{"compound": "CuMoO4-III", "space_group": "P-1", "method": "DFT (r2SCAN)", "maximum local magnetic moment [Bohr magnetons]": 0.65, "Js [T]": 0.00, "ferromagnetic stabilization energy relative to the lowest competing magnetic order [meV per magnetic atom]": -22}
{"compound": "PbZrO3", "space_group": "Amm2", "system": "V_O, site 4e at 0.5 0.23 0.15", "method": "r2SCAN with HSE06 band edges", "remark": "further charges may be stable; By its imaginary polar vibration the perfect crystal would distort at 0 K, and these numbers are for the undistorted form", "ZPL for capture of a valence-band hole (initial charge state 0) [eV]": 2.74, "Franck–Condon relaxation energy on hole trapping by the 0 charge state [eV]": 0.79, "mean phonon energy Eph for capture of a hole by the 0 charge state [meV]": 36, "classical hole capture barrier (q = 0) [eV]": 1.22, "luminescence band maximum for radiative capture of a hole by the defect with charge 0 [eV]": 1.96, "photoluminescence linewidth at 300 K for recombination of a valence-band hole with the defect in charge state 0 [eV]": 0.51}
{"compound": "MgTe0.1875Se0.8125/MgSe0.875S0.125 heterojunction, pseudomorphic on InP(001)", "method": "HSE06 + spin-orbit coupling", "conduction band step from MgTe0.1875Se0.8125 to MgSe0.875S0.125 [eV]": -0.029, "valence band step from MgSe0.875S0.125 to MgTe0.1875Se0.8125 [eV]": 0.736, "calculated band gap of MgTe0.1875Se0.8125 [eV]": 2.869, "calculated band gap of MgSe0.875S0.125 [eV]": 3.575}
{"compound": "FePdAl2", "space_group": "P4/mmm", "method": "DFT (r2SCAN)", "calculated bandgap energy [eV]": 0.0}
{"compound": "Ba2P", "space_group": "Fm-3m", "method": "AM05", "electronic density of states near the Fermi level (within about 0.2 eV) [states/eV per atom]": 0.770, "mean carrier speed at the Fermi energy [10⁵ m/s]": 3.487}
{"compound": "ZnGeTeO6", "space_group": "P312", "method": "DFT (r2SCAN)", "mean Bader charge on zinc atoms [e]": 1.47, "mean Bader charge on germanium atoms [e]": 2.54, "mean Bader charge on tellurium atoms [e]": 3.43, "mean Bader charge on oxygen atoms [e]": -1.24}
{"compound": "BaCuIn2Sn", "space_group": "I4mm", "method": "DFT (r2SCAN)", "bulk modulus K [GPa]": 50}
{"compound": "Na3RuH7", "space_group": "P42/mnm", "system": "electrons", "method": "HSE06 + spin-orbit coupling", "S (900 K, doping 1e+18 cm⁻³) [μV/K]": -673, "S (900 K, doping 1e+19 cm⁻³) [μV/K]": -475, "S (900 K, doping 1e+20 cm⁻³) [μV/K]": -278, "S (900 K, doping 1e+21 cm⁻³) [μV/K]": -104}
{"compound": "RuPd15B8", "space_group": "Cm", "system": "Ru at infinite dilution", "method": "DFT (r2SCAN)", "enthalpy of solution of the dopant [eV]": 0.14, "dopant solution enthalpy ΔH_sol at the solid solubility limit [eV]": 0.66, "ΔV per solute atom [Å³]": -0.9, "solute-vacancy binding energy [eV]": -0.36}
{"compound": "C4H6MnO6", "space_group": "P2_12_12_1", "method": "hybrid DFT (HSE06)", "calculated bandgap energy [eV]": 5.3}
{"compound": "V2TeSe3", "space_group": "P-3m1", "method": "DFT-LDA", "remark": "doubtful: it includes the strain energy of another functional's geometry", "formation energy [eV per atom]": -0.6}
{"compound": "Ag4In", "space_group": "C2/m", "method": "DFT (PBEsol)", "volume per atom [Å³ per atom]": 18}